Computed values

With r2SCAN + spin-orbit coupling, we obtain for KSc(SO4)2 [P-3m1] a r2SCAN+SOC band gap of 4.68 eV.